Calculated properties

| Formula | Space group | Case | Functional | Remark | Result |
|---|---|---|---|---|---|
| CrAl | Fd-3m | +3% biaxial strain in the (110) plane, other dimensions held | LDA | doubtful: the gap is so narrow that the bands may be crossed or inverted | theoretical band-gap energy 0.1 eV |
| Al4Mo | Cm | - | linear response in r²SCAN | - | r2SCAN e-ph coupling parameter λ (incl. SOC correction, if any) 0.41 |